DFT results

Compound	Space group	Case	Method	Remark	Result	measured
rhombohedral La2MgNiO6	R-3	Er_La	HSE06	4f levels left out	(+2/0) charge transition level above the VBM 0.33 eV; (+2/0) charge transition level below the CBM 2.35 eV	-
monoclinic P4S10	Cc	-	r²SCAN+rVV10	-	V/N 29.5 A^3/atom	-
Tl2RhBr6	Fm-3m	-	r²SCAN+rVV10	-	N(E_F) including spin-orbit coupling 0.76 per eV per atom	-
La4O	Pm-3m	-	PET-OMat-S (machine-learned potential)	-	lowest Γ-point phonon frequency excluding acoustic modes (imaginary reported as negative) 72.68 1/cm	-
Ni3Sb	Pmmn	-	r²SCAN	-	formation energy -0.10 eV per atom	formation enthalpy = -75.3 kJ/mol, or -0.195 eV/atom (δ)
monoclinic KO8RuV2	C2/m	-	HSE06	-	calculated E_g (direct) 2.25 eV	-
face-centered cubic Xe	-	-	r²SCAN+D3(BJ)	-	length of lattice vector a 6.259 Å; theoretical density 3.557 g/cm3; nearest-neighbor distance averaged over all atoms 4.426 Å	a = 6.197 Å (fcc, 88 K), density = 3560 kg/m³ (solid, solid)
orthorhombic Al2As6Ba5	Pbam	-	r²SCAN+rVV10	-	V/N 30.7 A^3/atom	-
trigonal Br6GaLiU	P-31c	-	r²SCAN+U	-	Li–Br nearest-neighbor distance 2.77 Å; U–Br nearest-neighbor distance 2.80 Å; Ga–Br nearest-neighbor distance 3.11 Å	-
cubic AuBa3Sr	Pm-3m	-	r²SCAN	-	bulk modulus K 16 GPa	-
HfNb3Ru2N6	P3m1	-	PET-OMAD-S (machine-learned potential)	-	lowest Γ-point phonon frequency excluding acoustic modes (imaginary reported as negative) -178.7 1/cm	-
monoclinic GePd6Sr2	C2/m	-	r²SCAN	-	Ge quadrupolar coupling magnitude 40.5 MHz; highest Ge NQR frequency 6.72 MHz	-